Calculated properties

crystal, symmetry, system, theory, remark, result
K3TlPu2Se6, No. 12, -, r2SCAN+rVV10, -, magnitude of m_s(Pu) with SOC 4.04 μB; total spin magnetic moment with spin-orbit coupling 7.77 μB per formula unit
AgZn2GaS4, No. 121, at 600 K, r²SCAN, -, median mean free path (MFP) of heat-conducting phonons 37 nm; median speed of heat-carrying phonons 2.3 km s⁻¹; median lifetime of the phonons responsible for heat conduction 14 ps
ZnHg3S4, Amm2, -, Stillinger-Weber (force field), -, wavenumber of the lowest-lying optical phonon at the Brillouin zone centre (negative if imaginary) 25.30 cm-1
Pm-3n Nb3Au(100) on Fd-3m LuIr2(100), -, -, r2SCAN+rVV10, -, ideal work of separation 5.47 J m-2; shortest film–substrate distance 2.71 Å; V_CPD -0.949 eV
Tl3Br2Cl, No. 71, -, r2SCAN+rVV10, -, mean Bader charge on thallium atoms 0.69 e; mean Bader charge on bromine atoms -0.67 e; mean Bader charge on chlorine atoms -0.73 e
BiAs7S12, Pm, "+1.6% biaxial strain in the (010) plane, other dimensions held", r2SCAN+D3(BJ), -, elastic strain energy 1.504 meV/atom; half-trace of the in-plane stress tensor (compression negative) 0.638 GPa
Fe(100) [Im-3m]/AuSn4(010) [Ccce] stack, -, -, r2SCAN+rVV10, -, ideal work of separation 2.49 J m-2; shortest film–substrate distance 2.72 Å; V_CPD -0.56 eV
c-indium oxide, -, complex of carbon replacing oxygen and molybdenum replacing indium (CO–MoIn), PBE0, C_O–Mo_In(+6) has rearranged away from the named sites; C_O–Mo_In(+6) may not be converged; the host may rearrange around C_O–Mo_In(+6); the host may rearrange around C_O(+4); a level of C_O–Mo_In may be missing, complex binding energy (positive means attraction) for (C_O–Mo_In)^6+ formed from C_O^4+ + Mo_In^2+ -2.59 eV
CrGeON, No. 123, -, r2SCAN + SOC, -, MAE density -0.64 MJ/m³
Cu4Co4Pt2MnNi, No. 139, -, WC, -, net magnetic moment μ 0.97 Bohr magnetons per atom
ordered Rb0.5Li0.5Br, No. 63, -, r2SCAN+rVV10 shifted to the HSE06 gap, -, energy at which direct absorption first reaches 1 per micrometre 5.76 eV; calculated onset–gap separation (E_onset − E_gap) 0.19 eV; energy at which direct absorption first reaches 10 per micrometre 6.72 eV; 589 nm absorption coefficient due to k-conserving transitions 0.00 per μm; ideal solar conversion efficiency of a 0.5 micron thick PV cell without phonon-assisted absorption 0.0 %
Ir5Bi, No. 129, -, r²SCAN, -, theoretical density 19.50 g/cm³; formation energy ΔE_cp relative to the most competing phases 327 meV/atom; cohesive energy 6.00 eV atom⁻¹; density of states at the Fermi energy 0.93 per eV per atom
KCoF4, No. 63, -, r2SCAN+U, -, formation energy -2.53 eV atom⁻¹
CaB2GeO6, No. 148, -, MACE-MPA-0 (machine-learned potential), without LO-TO splitting, maximum zone-center phonon frequency (no LO-TO splitting) 1181 cm-1
glassy As0.44Se0.36Si0.2, -, -, r2SCAN+rVV10, a learned potential made the glass; this method failed its lab check; its conductivities tend to be low, Allen–Feldman (AF) thermal conductivity at room temperature 0.144 W/(m·K); thermal diffusivity κ/(ρc) at room temperature 0.109 mm²/s
Hf7ZrO16, P1, "(110) surface, ending in 4 O over 2 O and HfZr, from the bulk band edges", r²SCAN, -, surface EA 1.52 eV
C7H7CuINO, No. 19, -, r2SCAN+rVV10, -, unsigned quadrupole coupling constant (QCC) of Cu 28.6 MHz; Cu NQR frequency ν_NQR (highest line) 14.8 MHz; electric field gradient V_zz at O -18.5 ×10²¹ V/m²; η_Q(O) 0.32; unsigned quadrupole coupling constant (QCC) of O 11.4 MHz; O NQR frequency ν_NQR (highest line) 3.36 MHz
Na3BiSiO4(CO3), No. 11, -, r²SCAN, -, formation energy -2.06 eV atom⁻¹
In3AsTe3, No. 8, -, r2SCAN+rVV10, -, elastic modulus c44 21.4 GPa; elastic modulus c55 17.5 GPa; elastic modulus c66 11.3 GPa; elastic modulus c15 -1.1 GPa; elastic modulus c25 4.2 GPa; elastic modulus c35 -8.3 GPa
HfCu2Ga3, No. 65, -, r²SCAN, -, mean atoms-in-molecules (AIM) basin volume for Hf 14.3 Å³; mean atoms-in-molecules (AIM) basin volume for Cu 13.7 Å³; mean atoms-in-molecules (AIM) basin volume for Ga 16.0 Å³
Mn2InO4, No. 141, -, r2SCAN+U, -, formation energy -1.93 eV atom⁻¹
Cu2HfP2, No. 164, -, HSE, -, wavenumber of the lowest-lying optical phonon at the Brillouin zone centre (negative if imaginary) 105.3 cm-1
La3Mn4Sn4 (001) surface, No. 71, a half layer of LaSn2 termination above La, r²SCAN, -, Δz of surface La (positive away from the slab center) 0.01 Å; Δz of surface Sn (positive away from the slab center) -0.14 Å
RbSr3Cu4Cl12, No. 155, -, r2SCAN+U+rVV10, -, formation energy -1.72 eV atom⁻¹
C8H16LiNO, P-1, -, r2SCAN+rVV10, -, nearest-neighbour C–H distance 1.09 Å; first-neighbor distance r(C–C) 1.36 Å; nearest-neighbour C–O distance 1.43 Å; nearest-neighbour C–N distance 1.46 Å; nearest-neighbour Li–O distance 1.95 Å
La4Cu6MnS10, No. 2, -, r²SCAN, -, pressure coefficient of the highest-frequency mode 6.3 cm-1/GPa; mode gamma of the highest-energy phonon 1.46; smallest Gruneisen parameter of phonon modes at 50 cm-1 and above 1.0; bulk modulus 78 GPa
Y2TaPdS6, P-1, -, r2SCAN+rVV10, the magnetic order is undecided, maximum local magnetic moment 0.17 μB; spontaneous magnetization 0.01 T; magnitude of the spin polarisation of the Fermi-level density of states 37 %
TaPt2Zn2, No. 65, -, r²SCAN, -, bandwidth of hyperbolic dispersion 0.13 eV; interband ε_2 averaged over 800–2500 nm 27
Pb3SnSe3S, No. 8, -, HISS, -, atomic volume 28.2 Å³ per atom
BaMoF5, No. 19, -, HSE, -, "calculated smallest direct band-gap energy E_g,dir 4.48 eV"
RbAuBr2Cl, I4/mmm, -, r2SCAN + SOC, -, electronic band gap at the r2SCAN+SOC level 0.27 eV
BN, -, "K migration by the interstitial mechanism, hexagonal, charge +1", CCSD(T) embedded in RPA+, this method missed its lab check, barrier height for (0 0 1) in-plane migration 0.17 eV